| Crystal | Space group | Case | Functional | Surface energy γ [J m-2] |
|---|---|---|---|---|
| La3CuO6 | P2/m | (012) surface plane | r2SCAN+U+rVV10 | 1.18 |
| Ba2Cu2IrO6 | R-3m | (0001) surface plane, top layer Ba, then CuO3 | r2SCAN meta-GGA | 0.77 |
| FeB2 | Pnma | (100) surface plane, spin-unpolarized | r2SCAN meta-GGA | 2.85 |
| ZrFe3Co8Al4 | I4/mmm | (103) surface plane | r2SCAN meta-GGA | 2.46 |